Simulation summary

formula & space group & method & density [g/cm³] & mean distance to the nearest neighbour [Å] & lattice constant a [Å] & mean distance from Pb to its 6 nearest neighbours [Å] & mean distance from Mg to its 6 nearest neighbours [Å] \\
\hline
MgPb3S4 & Pm-3m & r²SCAN & 6.457 & 2.920 & 5.839 & 2.920 & 2.920 \\